Simulation summary

Si₄C (Cm) | r2SCAN | unit cell volume: 318.3 Å³ | number of atoms in the cell: 20
TiMo₆Al (Pm3̄) | PET-OMat-S (machine-learned potential) | volume of the unit cell: 125.3 Å³ | number of formula units Z: 1 | volume per atom: 15.66 Å³
Fr₂KLuCl₆ (Fm3̄m) | r2SCAN+rVV10 | unit cell volume (40 atoms): 1334 Å³ | volume per atom: 33.36 Å³
CuInSn (P4₂/mmc) | r2SCAN | unit cell volume: 128.3 Å³ | number of atoms in the cell: 6